Calculated properties

GeSb4Se7 in P-3m1, (0001) surface | the study of adsorption in HSE06+D4 (starting from r2SCAN+rVV10's structures) | adsorption energy of CO by HSE06+D4: -0.21 eV